Calculated properties

* AgS2O6F2 (silver(II) fluorosulfate) (P21/c, no. 14): r2SCAN meta-GGA vibrational contribution to the entropy at 50 K 43 J/(mol K), vibrational contribution to the entropy at 100 K 100 J/(mol K), vibrational contribution to the entropy at 200 K 186 J/(mol K), vibrational contribution to the entropy at 298 K 252 J/(mol K), vibrational contribution to the entropy at 600 K 400 J/(mol K), vibrational contribution to the entropy at 1000 K 527 J/(mol K)
* Ag2BeSiSe4 (I-4): r2SCAN meta-GGA vibrational contribution to the entropy at 50 K 52.0 J/(mol K), vibrational contribution to the entropy at 100 K 118.4 J/(mol K), vibrational contribution to the entropy at 200 K 217.6 J/(mol K), vibrational contribution to the entropy at 298 K 286.4 J/(mol K), vibrational contribution to the entropy at 600 K 418.4 J/(mol K), vibrational contribution to the entropy at 1000 K 518.4 J/(mol K)
* La11Au4In9 (Cmmm, no. 65): r2SCAN meta-GGA energy above the convex hull 0.0 meV atom⁻¹, E_coh 4.03 eV/atom, D(EF) 0.67 per eV per atom, γ_band 38.2 mJ/(mol K²), ρ 8.02 g/cm³, DFT+SOC formation energy -0.775 eV/atom
* Co5Ni4 (I4/mmm), +2.25% shear strain between [001] and [110]: PBEsol+DMFT electronic specific heat coefficient 193.41 mJ/(mol K²)
* CrTi2MoN4 (P3m1), (11-20) surface, 4.2 Å film: PBEsol+DMFT electronic specific heat coefficient 22.536 mJ/(mol K²)
* Ca2Ir2Zn3Ga (Cm, no. 8): r2SCAN meta-GGA energy above the convex hull 52 meV atom⁻¹, E_coh 3.67 eV/atom, D(EF) 0.36 per eV per atom, γ_band 6.72 mJ/(mol K²), ρ 7.98 g/cm³, DFT+SOC formation energy -0.449 eV/atom
* SrCo2In9 (P6/mmm), element: Sr: a learned potential, harmonic, on a structure that the potential relaxed and DFT didn't upper-to-lower edge frequency ratio of the lowest phonon band gap (machine-learning potential, 1 if no gap) 1.08, MLIP zero-point energy E_ZPE 21.8 meV atom⁻¹, vibrational entropy at 298 K from a machine-learning potential 516 J/(mol K), MLIP-predicted mean strontium phonon frequency 59 1/cm, √⟨u²⟩ per Cartesian direction for Sr at T = 298 K (machine-learned force field) 0.184 Å
* Ti3Pt2PdZn2Al (Amm2, no. 38): PBEsol+DMFT electronic specific heat coefficient 15.957 mJ/(mol K²)